Calculated properties

C<sub>14</sub>H<sub>14</sub>Cl<sub>2</sub>CuN<sub>2</sub>O (P2<sub>1</sub>, No. 4) by r2SCAN+rVV10 shifted to the HSE06 gap => static refractive index n(0) 1.79, optical permittivity ε<sub>opt</sub> 3.21, refractive index at a wavelength of 589 nm 1.84, double refraction at long wavelengths 0.296, birefringence at a wavelength of 589 nm 0.330, Abbe number 22
PmTb<sub>4</sub>N<sub>5</sub> (I4/m, No. 87) by r2SCAN shifted to the HSE06 gap => static refractive index n(0) 3.27, optical permittivity ε<sub>opt</sub> 10.7, refractive index at a wavelength of 589 nm 2.84, double refraction at long wavelengths 0.007, birefringence at a wavelength of 589 nm 0.011, threshold energy for direct absorption of 1 per micrometer 1.04 eV